First-principles data

monoclinic Ge7Si9 [Pm], nitrogen-for-germanium substitution (N_Ge), 1b lattice site, (x, y, z) = (0.38, 0.5, 1.0), growth limit where this defect forms most easily by r2SCAN with HSE06 band edges → defect formation energy at mid-gap 3.67 eV
amorphous Ga13Te69Se18 by r2SCAN+rVV10 (remark: a learned potential made the glass; its conductivities tend to be high) → 300 K min. thermal conductivity (Cahill-Pohl) 0.25 W/mK, high-temperature limit of the Cahill-Pohl minimum thermal conductivity 0.25 W/mK, longitudinal sound speed cL 2.28 km s⁻¹, transverse elastic wave velocity 1.24 km s⁻¹
monoclinic ScGaS3 [P2_1/m] by r2SCAN+D3(BJ) → ΔHf -1.6 eV atom⁻¹
HfS3 [P21/m], +4.5% uniaxial strain along [010], other dimensions held by rVV10 → lowest zone-center optical phonon frequency (negative if imaginary) 65.33 cm^-1
tetragonal La4Sn2Bi [I-42d] by DFT-r2SCAN → mean La Bader volume 26.6 Å3, mean Sn Bader volume 44.2 Å3, mean Bi Bader volume 44.9 Å3
rhombohedral InSbTe3 [R3m] by r2SCAN+rVV10 → absolute value of the nuclear quadrupole coupling constant of antimony 4.84 MHz, highest nuclear quadrupole resonance frequency of antimony 1.45 MHz
orthorhombic CoGaAl2 [Pnma] by DFT-r2SCAN → ΔHf -0.3 eV atom⁻¹
trigonal Si2GeSn [P3m1] by DFT-PBEsol → V/N 24 Å³/atom
rhombohedral GaRhF6 [R-3] by DFT-r2SCAN → vibrational Helmholtz free energy at 50 K 60 meV per atom, vibrational Helmholtz free energy at 100 K 59 meV per atom, vibrational Helmholtz free energy at 200 K 50 meV per atom, vibrational Helmholtz free energy at 298 K 33 meV per atom, vibrational Helmholtz free energy at 600 K -57 meV per atom, vibrational Helmholtz free energy at 1000 K -232 meV per atom
Ba3Ca12Mg [P4/mmm] by DFT-r2SCAN → spectral reflectance R(λ) at 450 nm 55 %, spectral reflectance R(λ) at 550 nm 67 %, spectral reflectance R(λ) at 633 nm 71 %, spectral reflectance R(λ) at 650 nm 70 %
orthorhombic La2Co2NiPt [Pmma], ordered Pmma structure with 0% unlike-atom pairs by DFT-r2SCAN → unit-cell parameter a 4.062 angstrom, b-axis length 8.235 angstrom, c lattice constant 7.364 angstrom, calculated density 8.756 g/cm3, average nearest-neighbor distance ⟨dNN⟩ 2.590 angstrom
hexagonal LaCrSi3 [P6_3/mmc] by r2SCAN with spin–orbit coupling → local orbital moment on La for spin quantisation along the a axis -0.002 μ_B
beta-Y(BH4)3, calcium-for-yttrium substitution (Ca_Y) by r2SCAN with HSE06 band edges → (+/-) defect level above the top of the valence band 2.78 eV, (+/-) defect level below the bottom of the conduction band 3.11 eV
orthorhombic Pt2B [Fddd] by DFT-r2SCAN → Pt 5d PDOS at EF (states/eV/Pt atom) 0.23, B 2p PDOS at EF (states/eV/B atom) 0.15
cubic ScNi4Au [F-43m] by DFT-r2SCAN → modulus of hydrostatic compression 176 GPa
defect pyrochlore PbTcO3 by DFT-r2SCAN → mean phonon frequency 303 cm^-1, Debye temperature θD from the average phonon frequency 581 K, largest phonon band gap 8 cm^-1, zero-point vibrational energy (ZPVE) 56.3 meV per atom, specific heat at constant volume at 298 K 0.286 J g⁻¹ K⁻¹
cubic WMnMoAl [F-43m] by DFT (LDA) → electronic DOS in a window of about ±0.2 eV centered on the Fermi energy 1.064 states/eV per atom, mean magnitude of the group velocity on the Fermi surface 2.556 10⁵ m/s, spin polarization near the Fermi level -20.80 %, largest on-site spin moment 1.243 μ_B
trigonal NaDy(SO4)2·H2O [P3_121] by DFT-r2SCAN → sodium electric field gradient (Vzz) -1.04 ×10²¹ V/m², EFG asymmetry (Na) 0.72, absolute value of the nuclear quadrupole coupling constant of sodium 2.62 MHz, highest nuclear quadrupole resonance frequency of sodium 1.42 MHz, hydrogen electric field gradient (Vzz) 4.19 ×10²¹ V/m², EFG asymmetry (H) 0.12
orthorhombic FrK3I4 [Cmmm] by r2SCAN+SOC → ΔHf -1.8 eV atom⁻¹
Si [P21/m], at 8 GPa by DFT-PBEsol → lowest zone-center optical phonon frequency (negative if imaginary) -54.91 cm^-1
monoclinic La6CoIn [C2/m] by DFT-r2SCAN → imaginary dielectric function ε2 (interband only) at 3 eV 11, imaginary dielectric function ε2 (interband only) at 5 eV 5.9
ZrIr4Sn6 [I-42m] by DFT-r2SCAN → C11 225 GPa, C12 97.1 GPa, C13 97.2 GPa, C33 245 GPa, C44 53.8 GPa, C66 39.5 GPa
NbNi12Zn3 [P4/mmm] by DFT-r2SCAN → nearest-neighbour Ni–Zn distance 2.48 angstrom, NN Ni–Ni separation 2.49 angstrom, nearest-neighbour Nb–Ni distance 2.53 angstrom
triclinic CaZrGeO5 [P-1], vacant oxygen site (Va_O), Wyckoff site 2i, x = 0.07, y = 0.66, z = 0.87 by DD-RSH-CAM (remark: further charges may be stable) → (2+/0) defect level above the top of the valence band 4.07 eV, (2+/0) defect level below the bottom of the conduction band 3.26 eV